DFT results

## α-NaFeO2-type SrHfN₂
DFT-r2SCAN results
bulk modulus: 168 GPa

## LaGaOTe₂ (Pca2₁)
DFT-PBEsol results
computed band gap: 0.41 eV

## C₂H₈Cl₂CuN₄ (C2/c)
r2SCAN+rVV10 results
average Bader charge of Cu: 1.03 e
average Bader charge of C: 0.27 e
average Bader charge of N: -0.42 e
average Bader charge of H: 0.18 e
average Bader charge of Cl: -0.65 e

## Ni(111) on corundum-type Al₂O₃(11−20)
r2SCAN+rVV10 with HSE06 band edges results
n-type SBH: 3.41 eV
lab value: Ni on Al2O3 (amorphous): Schottky barrier for electrons = 2.9 eV (film, ALD oxide, Ni/Al2O3/Ni diodes, Fowler-Nordheim tunnelling)

## Li₄CrSbO₆ (C2)
r2SCAN+U results
magnitude of m_s(Cr) with SOC: 2.44 μ_B

## LaYIr2Ga4 (Amm2)
DFT-r2SCAN results
La-site V_zz: 7.14 ×10²¹ V/m²
magnitude of C_Q(La): 35.5 MHz
position of the highest-frequency peak in the lanthanum NQR spectrum: 7.46 MHz
Y-site V_zz: -10.1 ×10²¹ V/m²
asymmetry parameter η of the Y EFG tensor: 0.97

## Sc₃SBr₄Cl₃ (P3m1)
r2SCAN+rVV10 results
nearest-neighbour bond length d(Sc–S): 2.47 Å
nearest-neighbour bond length d(Sc–Cl): 2.50 Å
nearest-neighbour bond length d(Sc–Br): 2.65 Å

## Sr₆ThO₈ (Fm-3m)
DFT-r2SCAN results
modulus of rigidity: 50 GPa
Young's modulus (Y): 125 GPa

## Mg₂Mo₃O₈ (P6₃mc), at 600 K
r2SCAN+U results
κ_lat: 8.6 W/(m·K)
lattice contribution to thermal conductivity in the isotopically pure limit: 8.9 W/(m·K)
lattice thermal conductivity at a grain size of 100 nm: 5.9 W/(m·K)
thermal diffusivity due to phonons: 2.5 mm²/s
constant-volume heat capacity: 3.44 MJ/(m³ K)
heat-capacity-weighted anharmonic linewidth-to-frequency ratio in percent: 2.0

## ordered AgGa₀.₅Al₀.₅O₂ (P-3m1), interstitial H atom (Hᵢ), in equilibrium with the phases into which the crystal would decompose
r2SCAN with HSE06 band edges results
remark: further charges may be stable
formation energy with the Fermi level at midgap: 1.70 eV

## ordered ZnSn₀.₅Si₀.₅N₂ (I-4), neutral Sn-site vacancy (V_Sn), 40-atom cell, from the pure elements
DFT-PBEsol results
formation energy: 7.23 eV

## TiP₂S₆ (Fdd2)
r2SCAN+SOC results
spin-orbit-induced spin splitting in the valence band: 5 meV
spin splitting of the conduction band: 0.00 meV

## CuInSiTe₄(001) slab (I-4), outermost layer 2 Te, subsurface CuIn, from the bulk band edges
DFT-HSE06 results
surface ionisation energy: 5.44 eV

## hcp Ru (P6₃/mmc), isolated Se solute atom
DFT-r2SCAN results
remark: it replaces Ru
enthalpy of dissolution of the solute from its elemental form: 1.98 eV
solution enthalpy at the solid solubility limit: 2.77 eV
volume change: 2.6 Å³ per solute atom
binding energy E_b of the most strongly bound adjacent solute–vacancy pair: 0.90 eV

## Li3NbO4 (I-43m), Er on Li's site
r2SCAN with HSE06 band edges results
remark: further charges may be stable
ZPL energy for hole capture by the +1 charge state: 4.26 eV
E_rel (h⁺ capture at q = +1): 1.14 eV
mean phonon energy E_ph for capture of a hole by the +1 charge state: 71 meV
lower limit of the Huang-Rhys parameter for hole capture at q = +1: 16.0
crossing-point barrier for nonradiative multiphonon hole capture by the center in charge state +1: 2.12 eV
luminescence band maximum for radiative capture of a hole by the defect with charge +1: 3.11 eV

## Y₃Al₂Ge₄ (P-1)
DFT-r2SCAN results
nearest-neighbour bond length d(Al–Ge): 2.49 Å
nearest-neighbour bond length d(Y–Ge): 2.94 Å